First-principles data

With r²SCAN, we obtain for Ti2Fe5SiB2 [P4/mbm] an E_above_hull of 154 meV atom⁻¹, a cohesive energy Ec of 5.37 eV per atom, a N(EF) of 0.32 per eV per atom, a bare Sommerfeld coefficient of 7.6 mJ/(mol K²) and a calculated density of 6.92 g/cm³.
In experiments on Al3Zr2 (Fdd2), the density is 4.7 g/cm³ (X-ray density). With r²SCAN, we obtain for Al₃Zr₂ [Fdd2] an E_above_hull of 8 meV atom⁻¹, a cohesive energy Ec of 5.00 eV per atom, a N(EF) of 0.49 per eV per atom, a bare Sommerfeld coefficient of 5.75 mJ/(mol K²) and a calculated density of 4.70 g/cm³.
Calculations on Co (0001) [P6/mmm] (film 8.8 angstroms in thickness) with PBEsol+DMFT yield a coefficient of the T-linear term in the electronic heat capacity of 19.33 mJ/(mol K²).
In experiments on GaNi3 (Pm-3m), the Sommerfeld coefficient is 24 mJ/(mol K²) (Cu3Au type). With PBEsol+DMFT at 600 K with a fixed double counting, we obtain for L12 GaNi₃ a spectral weight on magnetic ions normalised to the total at the poorer edge of the DMFT energy gap, assigned 0 if there is no gap or a broad band sets it of 0.00 % and an electronic heat capacity coefficient by DMFT of 22.64 mJ/(mol K²).